{"formula": "NaPt2S3", "sg": "R-3m, rhombohedral", "xc": "r2SCAN0", "calculated lowest direct band-gap energy E_dir [eV]": 2.803}
{"formula": "CsLaS2", "sg": "R-3m", "xc": "r2SCAN+rVV10", "net magnetic moment μ [μ_B/atom]": 0.00}
{"formula": "CaRh2PdGa4", "sg": "R-3m", "xc": "r2SCAN", "⟨V_Bader⟩(Ca) [Å3]": 14.8, "⟨V_Bader⟩(Rh) [Å3]": 20.5, "⟨V_Bader⟩(Pd) [Å3]": 15.7, "⟨V_Bader⟩(Ga) [Å3]": 16.4}
{"formula": "Rb3La2InO6", "sg": "C2/m", "xc": "r2SCAN shifted to the HSE06 gap", "long-wavelength limit of the optical refractive index n∞": 1.87, "high-frequency dielectric constant": 3.51, "refractive index at a wavelength of 589 nm": 1.91, "static electronic birefringence": 0.080, "birefringence at a wavelength of 589 nm": 0.088, "Abbe no.": 33}
{"formula": "PtTeSe/MoO3 heterobilayer", "xc": "HSE06 with r2SCAN's spin-orbit shift", "remark": "unreliable, as it has next to no gap", "calculated bandgap of MoO3 [eV]": 3.04, "calculated bandgap of PtTeSe [eV]": 1.13}
{"formula": "ML WS2–a-GaO1.29N0.14 interface", "xc": "r2SCAN", "remark": "a learned potential made the glass; this method failed its lab check", "density of the insulating layer [g/cc]": 5.039, "ion-clamped dielectric constant of the insulator": 3.616}
{"formula": "Sc3Pd4In", "sg": "R-3m", "xc": "r2SCAN", "EFG tensor eigenvalue Vzz for In [×10²¹ V/m²]": 1.01, "EFG asymmetry (In)": 0.00, "unsigned quadrupole coupling constant (QCC) of In [MHz]": 18.9, "In NQR frequency ν_NQR (highest line) [MHz]": 3.15}
{"formula": "Y5Al2Sb2", "sg": "Cmce, orthorhombic", "xc": "r2SCAN+rVV10", "μ_0M_s [T]": 0.042, "spin polarization ratio at the Fermi level [%]": 40}
{"formula": "AgZn3GaS5", "sg": "P1, triclinic", "case": "Zn_Ga, 1a site (0.01, 0.19, 0.6), most favorable growth conditions for the defect", "xc": "r2SCAN with HSE06 band edges", "remark": "further charges may be stable", "midgap formation energy [eV]": -0.08}
{"formula": "TaB2 (10-11) [P6/mmm] on YNi2 (111) [Fd-3m]", "xc": "r2SCAN+rVV10", "work of separation W_sep [J m-2]": 3.33, "d_min (film–substrate) [Å]": 2.01}
{"formula": "Ti4SbAs2P", "sg": "P-3m1, trigonal", "xc": "r2SCAN", "bulk modulus B [GPa]": 111}
{"formula": "Mg2ZnMoN4", "sg": "I-42m", "case": "(112) surface, ending in N over Mg2ZnMo, from the bulk band edges", "xc": "r2SCAN", "surface EA [eV]": 4.71}
{"formula": "K6CdBr8", "sg": "Fm-3m, cubic", "xc": "r2SCAN+rVV10", "electron effective mass for density of states calculations [mₑ]": 0.51, "effective density of states in the conduction band at 300 K [per cm³]": 9.1e+18, "CB1–CB2 separation [eV]": 1.80, "hole mass [mₑ]": 7.9, "hole density-of-states effective mass [mₑ]": 12, "Nv at 300 K [per cm³]": 1.1e+21}
{"formula": "Fe2OTeCl2", "sg": "Pmmn", "case": "at 1 GPa", "xc": "v2-sregTM", "calculated VBM–CBM gap [eV]": 0.00}
{"formula": "ordered Ta0.2Nb0.8", "sg": "I4/m, tetragonal", "xc": "r2SCAN", "heat of formation [eV atom⁻¹]": 0.00}
{"formula": "AgTe2O6", "sg": "P-31m, trigonal", "xc": "r2SCAN", "total DOS at the Fermi energy calculated with SOC [per eV per atom]": 0.16}